Computed values

When the 193Ir Mössbauer spectrum of Nb$_{6}$RuIr$_{5}$ (C2/m, #12) is calculated with r2SCAN meta-GGA, the mean isomer shift against Ir metal is 1.18 mm/s.